Calculated properties

Task: estimate the vdW-DF2 result for SrMg2Sb2 (P-3m1).
Answer: conventional cell volume (Z = 1) 162.0 Å³

Q: What does PBEsol give for TiMoC (I4̄m2, tetragonal)?
A: The cell volume V (12 atoms) is 151.6 Å³.

Task: estimate the PET-OMAD-S (machine-learned potential) result for MgY₅Sc₄ (P4/mmm, tetragonal).
Answer: unit cell volume (Z = 1) 270.4 Å³

Q: What does WC give for Cu₃Ge (Pm3̄m, cubic)?
A: The volume of the unit cell is 49.82 Å³ and the number of atoms in the cell is 4.